Simulation summary

r2SCAN+rVV10 run on C18H18N8NiO2 (space group P-1) finished: mean Bader basin volume (Ni) = 8.8 Å³, mean Bader basin volume (C) = 9.0 Å³, mean Bader basin volume (O) = 13.2 Å³, mean Bader basin volume (N) = 17.7 Å³, mean Bader basin volume (H) = 5.9 Å³
r²SCAN run on CoRhCuGe (space group F4̄3m, No. 216) finished: mean Bader basin volume (Co) = 11.0 Å³, mean Bader basin volume (Rh) = 15.6 Å³, mean Bader basin volume (Cu) = 10.4 Å³, mean Bader basin volume (Ge) = 12.8 Å³
r²SCAN run on Sr₂AlSn (space group P2₁/m, No. 11) finished: mean Bader basin volume (Sr) = 23.3 Å³, mean Bader basin volume (Al) = 38.3 Å³, mean Bader basin volume (Sn) = 51.8 Å³
r2SCAN+U run on Lu₂Fe₂O₇ (space group Fd3̄m, No. 227) finished: mean Bader basin volume (Lu) = 11.5 Å³, mean Bader basin volume (Fe) = 7.0 Å³, mean Bader basin volume (O) = 12.1 Å³
r²SCAN run on CaNiRh2C (space group P4/mmm) finished: mean Bader basin volume (Ca) = 11.2 Å³, mean Bader basin volume (Ni) = 12.6 Å³, mean Bader basin volume (Rh) = 17.4 Å³, mean Bader basin volume (C) = 8.2 Å³
r²SCAN run on Ca₃NbAs₃O (space group Pnma, No. 62) finished: mean Bader basin volume (Ca) = 14.4 Å³, mean Bader basin volume (Nb) = 16.2 Å³, mean Bader basin volume (As) = 39.8 Å³, mean Bader basin volume (O) = 17.2 Å³
r²SCAN run on Li₂ZrF₆ (space group P2₁/c, No. 14) finished: mean Bader basin volume (Li) = 3.0 Å³, mean Bader basin volume (Zr) = 9.3 Å³, mean Bader basin volume (F) = 13.3 Å³
r²SCAN run on Ba2ThO4 (space group Pbam) finished: mean Bader basin volume (Ba) = 24.6 Å³, mean Bader basin volume (Th) = 19.0 Å³, mean Bader basin volume (O) = 16.8 Å³
r2SCAN+rVV10 run on SrPtBi₂ (space group Cmmm, No. 65) finished: mean Bader basin volume (Sr) = 20.8 Å³, mean Bader basin volume (Pt) = 29.0 Å³, mean Bader basin volume (Bi) = 33.6 Å³
r²SCAN run on CaCu5-type LaCu₅ (space group P6/mmm, No. 191) finished: mean Bader basin volume (La) = 20.9 Å³, mean Bader basin volume (Cu) = 14.5 Å³
r2SCAN+rVV10 run on Ta₄Ni₃S₁₆ (space group C2/m, No. 12) finished: mean Bader basin volume (Ni) = 9.3 Å³, mean Bader basin volume (Ta) = 11.4 Å³, mean Bader basin volume (S) = 22.3 Å³
r2SCAN+U+rVV10 run on K₆Fe₃Br₁₄ (space group P1, No. 1) finished: mean Bader basin volume (K) = 21.5 Å³, mean Bader basin volume (Fe) = 12.4 Å³, mean Bader basin volume (Br) = 40.4 Å³
r²SCAN run on Sc₄RuGa₃ (space group P4/mmm, No. 123) finished: mean Bader basin volume (Sc) = 11.5 Å³, mean Bader basin volume (Ru) = 24.3 Å³, mean Bader basin volume (Ga) = 24.8 Å³
r²SCAN run on Mg₂Ag₃Sn (space group P2/m, No. 10) finished: mean Bader basin volume (Mg) = 6.4 Å³, mean Bader basin volume (Ag) = 25.7 Å³, mean Bader basin volume (Sn) = 24.6 Å³
r²SCAN run on K₂Hg₇ (space group P3̄m1, No. 164) finished: mean Bader basin volume (K) = 21.9 Å³, mean Bader basin volume (Hg) = 31.6 Å³
r²SCAN run on SrNiRhGa₂ (space group I4̄m2, No. 119) finished: mean Bader basin volume (Sr) = 18.3 Å³, mean Bader basin volume (Ni) = 16.2 Å³, mean Bader basin volume (Rh) = 21.4 Å³, mean Bader basin volume (Ga) = 18.6 Å³